Simulation summary

We ran EAM (force field) on TiNiCuAl in F-43m (-0.5% biaxial strain in the (001) plane) and found that its frequency of the lowest Γ-point optical mode (negative values denote imaginary frequencies) is 161.2 cm-1.
When Ca6Cu16N in Im-3m is calculated with DFT (r2SCAN) (remark: metallic, and in good metals electrons carry most of the heat), the Pugh's ductility index (B/G) is 2.28, the speed of longitudinal sound waves is 4.87 km s⁻¹, the speed of sound (transverse waves) is 2.56 km s⁻¹, the average sound velocity is 2.86 km s⁻¹, the θD is 342 K and the minimal lattice thermal conductivity (k_min) is 0.89 W m⁻¹ K⁻¹.
When the oxygen self-interstitial (O_i) in 3R-RhCuO2 is calculated with r²SCAN with HSE06 band edges (remark: further charges may be stable), the unpaired electron count at charge 0 is 2.
We ran DFT (PBEsol) on MoNbZr in Imma, orthorhombic and found that its longitudinal wave velocity of the polycrystalline aggregate is 5.448 km s⁻¹, its transverse elastic wave velocity in the polycrystal is 2.553 km s⁻¹ and its Debye temperature derived from elastic moduli is 322.7 K.
We ran DFT (r2SCAN) on Sn on Ge's site next to a vacancy of Si in zinc-blende SiGe in F-43m (an ordered alloy) (remark: Sn_Ge(0) can rearrange into a lower defect) and found that its binding energy for (Sn_Ge–v_Si) (q = +1) formed from Sn_Ge (q = 0) + v_Si (q = +1) (positive means attraction) is 0.89 eV, its binding energy for (Sn_Ge–v_Si) (q = 0) formed from Sn_Ge (q = 0) + v_Si (q = 0) (positive means attraction) is 0.92 eV, its binding energy for (Sn_Ge–v_Si) (q = -1) formed from Sn_Ge (q = 0) + v_Si (q = -1) (positive means attraction) is 0.90 eV and its binding energy for (Sn_Ge–v_Si) (q = -2) formed from Sn_Ge (q = 0) + v_Si (q = -2) (positive means attraction) is 1.04 eV.
We ran DFT (r2SCAN) on GaIn3Sc4 in P4/mmm, tetragonal and found that its reflectance at 450 nm is 51 %, its reflectance at 550 nm is 48 %, its reflectance at 633 nm is 48 % and its reflectance at 650 nm is 47 %.
When Pd6FeMg in P4/mmm, tetragonal (+1% biaxial strain in the (001) plane) is calculated with DFT (r2SCAN), the magnetic moment per atom is 0.58 μ_B/atom.
We ran r²SCAN+rVV10 on MoW3Se8 in P-6m2, hexagonal and found that its κL along the highest-κ direction at 300 K (r2SCAN, BTE) is 53.89 W m⁻¹ K⁻¹.
When SnCa2Ge in P2_1/m, monoclinic is calculated with DFT (r2SCAN), the worst-axis ρ0λ is 46.9 ×10⁻¹⁶ Ω m².
We ran DFT (r2SCAN) on BaCa(OH)2Cl2 in P3m1 and found that its calculated VBM–CBM gap is 5.52 eV.
When Sr2NiTaO6 in Fm-3m is calculated with r²SCAN+U, the bulk modulus B0 is 160 GPa.
We ran r²SCAN+rVV10 on C6H8MnO4S2 in P2_12_12, orthorhombic (remark: without LO-TO splitting) and found that its highest-frequency Γ mode without LO–TO splitting is 3092 cm-1.